First-principles data

| compound | symmetry | method | remark | result |
|---|---|---|---|---|
| LiPd72Si23 | No. 1 | DFT (r2SCAN) | - | volume of the conventional unit cell 1389 Å³; number of formula units Z 1; volume per atom 14.47 Å³ |
| In7Ga16SbN24 | Pm | hybrid DFT (HSE06) | - | unit cell volume (Z = 1) 609.1 Å³; volume per atom 12.69 Å³ |
| ordered Mg0.8Zn0.2S | No. 119 | DFT (r2SCAN) | - | cell volume V (20 atoms) 440.6 Å³; volume per atom 22.03 Å³ |
| In2Ga2STe3 | No. 156 | r2SCAN+D3(BJ) | - | cell volume 245.5 Å³; number of formula units Z 1; volume per atom 30.68 Å³ |
| HfN | No. 194 | PET-MAD-S 1.6 (machine-learned potential) | - | cell volume V (Z = 2) 45.99 Å³ |
| CuAl3 | No. 123 | DFT (r2SCAN) | - | cell volume V 58.44 Å³; number of atoms in the cell 4 |
| CrRhPd6 | P4/mmm | DFT (PBEsol) | doubtful | cell volume V (8 atoms) 114.2 Å³ |
| Nb3W2 | No. 139 | hybrid DFT (HSE06) | - | conventional cell volume (10 atoms) 168.7 Å³ |
| MoN2 | No. 187 | DFT (PBEsol) | - | cell volume V 27.85 Å³; number of formula units Z 1 |
| SmAgGa3 | No. 119 | DFT (PBE) | - | unit cell volume (Z = 2) 207.2 Å³; volume per atom 20.72 Å³ |
| AgTlO2 | No. 166 | BLYP | - | volume of the conventional unit cell (hexagonal axes, Z = 3) 218.7 Å³; volume per atom 18.23 Å³ |
| BeAu2SiTe4 | No. 82 | r2SCAN+rVV10 | - | cell volume (16 atoms) 432.6 Å³; volume per atom 27.04 Å³ |